Calculated properties

Hf₄TaN₅ [I4/m] by DFT-r2SCAN => total spin moment 0.00 μB/formula unit
ThCuPO [P4/nmm] by r2SCAN+rVV10 => total spin moment 0.00 μB/formula unit
HfTi₂Al [P4/mmm] by DFT-r2SCAN => total spin moment 0.00 μB/formula unit
Rb2Sn2S5 [Cmcm] by r2SCAN+rVV10 => total spin moment 0.00 μB/formula unit
CsEuCl3 [Pm-3m] by r2SCAN+rVV10 => total spin moment 7.0 μB/formula unit
K₂MoF₆ [P3̄m1] by TPSS => total spin moment 2.00 μB/formula unit
RuBr₂ [P3̄m1] by rev-vdW-DF2 => total spin moment 0.00 μB/formula unit
ScSbTe [Cmcm] by DFT-PBE => total spin moment 0.00 μB/formula unit
Sr2IrO3 [Immm] by DFT-r2SCAN => total spin moment 0.00 μB/formula unit
KHoTi₂O₆ [C2/m] by DFT-r2SCAN (remark: 4f moments left out) => total spin moment 0.00 μB/formula unit
VFe₂Be [Fm3̄m] by DFT-r2SCAN => total spin moment 0.98 μB/formula unit
HgGe₂Si₂O₇ [P1̄] by DFT-HSE06 => total spin moment 0.00 μB/formula unit
Co₅Cu₂ [Immm] by AM05 (remark: another spin order may be lower) => total spin moment 8.01 μB/formula unit
CoAl4O7 [C2/c] by DFT-r2SCAN (remark: another spin order may be lower) => total spin moment 3.0 μB/formula unit
Ti₆WCo₅ [Cmmm] by DFT-r2SCAN => total spin moment 3.09 μB/formula unit
CoNi₃ [R3̄m] by DFT-r2SCAN => total spin moment 3.98 μB/formula unit
Zr₆Fe₂N [P2₁/c] by DFT-r2SCAN => total spin moment 0.00 μB/formula unit
NiZrSnO₆ [P312] by r2SCAN+U+rVV10 => total spin moment 0.00 μB/formula unit
Fe4SiO8 [P-1] by DFT-r2SCAN => total spin moment 0.00 μB/formula unit
ErMgPd [P6̄2m] by DFT-r2SCAN (remark: 4f moments left out) => total spin moment 0.00 μB/formula unit
LiWO₃ [R3c] by DFT-r2SCAN => total spin moment 0.00 μB/formula unit
alluaudite-type NaMnFe₂(PO₄)₃ by r2SCAN+U => total spin moment 0.00 μB/formula unit
orthorhombic Rb₂MoO₄ [Pnma] by DFT-r2SCAN => total spin moment 0.00 μB/formula unit
PdSnTe [P2₁3] by DFT-r2SCAN => total spin moment 0.00 μB/formula unit
BaHgO₂ [R3̄m] by r2SCAN+rVV10 => total spin moment 0.00 μB/formula unit
Fe₂PtPd [Pmmm] by WC (remark: another spin order may be lower) => total spin moment 6.42 μB/formula unit
La₃Ag₃Sb₄ [I4̄3d] by DFT-r2SCAN => total spin moment 0.00 μB/formula unit
Mn2PtPdNi2 [P4/mmm] by LDA (VWN) (remark: another spin order may be lower) => total spin moment 8.76 μB/formula unit
Fe₂NiPb [P4/mmm] by DFT-r2SCAN (remark: another spin order may be lower) => total spin moment 5.77 μB/formula unit
Pd5Ni2 [I4/mmm] by r2SCAN+SOC => total spin moment 3.13 μB/formula unit
SbAs2 [P-3m1] by DFT-r2SCAN => total spin moment 0.00 μB/formula unit
LiBaAgVSe4 [I-4] by PBEsol+SOC (remark: another spin order may be lower) => total spin moment 1.00 μB/formula unit